Calculated properties

According to r2SCAN, the (100) surface plane of wurtzite-derived Mg2PN3 has a r2SCAN-calculated energy of nondissociative adsorption of CH4 of -0.16 eV.